Q: What does r²SCAN give for YSn (Cmcm)?
A: The states at the Fermi level per eV per atom of its element (Y 4d) is 0.76, the states at the Fermi level per eV per atom of its element (Sn 5s) is 0.005 and the states at the Fermi level per eV per atom of its element (Sn 5p) is 0.25.

Task: estimate the r2SCAN+rVV10 result for rubidium monophosphide (Pnma).
Answer: states at the Fermi level per eV per atom of its element (P 3p) 0.44

Task: estimate the r²SCAN result for Rh$_{6}$Ga$_{5}$ (Immm).
Answer: states at the Fermi level per eV per atom of its element (Rh 4d) 0.39, states at the Fermi level per eV per atom of its element (Ga 4s) 0.019 and states at the Fermi level per eV per atom of its element (Ga 4p) 0.12

Q: What does r²SCAN give for Y4S3 (C2/m)?
A: The states at the Fermi level per eV per atom of its element (Y 4d) is 0.68 and the states at the Fermi level per eV per atom of its element (S 3p) is 0.049.

Q: What does r²SCAN give for Pd$_{4}$Ag$_{3}$Sn (I4/mmm)?
A: The states at the Fermi level per eV per atom of its element (Pd 4d) is 0.21, the states at the Fermi level per eV per atom of its element (Ag 4d) is 0.053, the states at the Fermi level per eV per atom of its element (Sn 5s) is 0.076 and the states at the Fermi level per eV per atom of its element (Sn 5p) is 0.48.

Task: estimate the r²SCAN result for LaNiCu (P$\bar{6}$m2).
Answer: states at the Fermi level per eV per atom of its element (La 5d) 0.89, states at the Fermi level per eV per atom of its element (La 4f) 0.072, states at the Fermi level per eV per atom of its element (Ni 3d) 0.42 and states at the Fermi level per eV per atom of its element (Cu 3d) 0.093

Task: estimate the r2SCAN+U result for Sr$_{3}$Ti$_{2}$NbO$_{9}$ (P$\bar{3}$m1).
Answer: states at the Fermi level per eV per atom of its element (Sr 4d) 0.029, states at the Fermi level per eV per atom of its element (Ti 3d) 0.97, states at the Fermi level per eV per atom of its element (Nb 4d) 0.89 and states at the Fermi level per eV per atom of its element (O 2p) 0.024

Q: What does r²SCAN give for Mg$_{2}$Cu$_{2}$Au$_{3}$ (Cmmm)?
A: The states at the Fermi level per eV per atom of its element (Cu 3d) is 0.086 and the states at the Fermi level per eV per atom of its element (Au 5d) is 0.065.

Q: What does r²SCAN give for La2SiC (P1)?
A: The states at the Fermi level per eV per atom of its element (La 5d) is 0.58, the states at the Fermi level per eV per atom of its element (La 4f) is 0.080, the states at the Fermi level per eV per atom of its element (Si 3p) is 0.27 and the states at the Fermi level per eV per atom of its element (C 2p) is 0.33.

Q: What does r²SCAN give for TaMoCo$_{4}$ (F$\bar{4}$3m)?
A: The states at the Fermi level per eV per atom of its element (Ta 5d) is 0.79, the states at the Fermi level per eV per atom of its element (Mo 4d) is 0.80 and the states at the Fermi level per eV per atom of its element (Co 3d) is 0.58.

Task: estimate the r²SCAN result for Zr2TiCo3 (Imma).
Answer: states at the Fermi level per eV per atom of its element (Zr 4d) 0.69, states at the Fermi level per eV per atom of its element (Ti 3d) 0.70 and states at the Fermi level per eV per atom of its element (Co 3d) 0.20

Q: What does r²SCAN give for Co$_{3}$Rh$_{2}$Ga$_{8}$ (Cmmm)?
A: The states at the Fermi level per eV per atom of its element (Co 3d) is 0.74, the states at the Fermi level per eV per atom of its element (Rh 4d) is 0.40, the states at the Fermi level per eV per atom of its element (Ga 4s) is 0.029 and the states at the Fermi level per eV per atom of its element (Ga 4p) is 0.21.